- MgRuO4 in P2/c, interstitial Zn: r²SCAN (remark: with one Mg atom pushed out of its site) volume that one added Zn atom takes up 9.7 Å³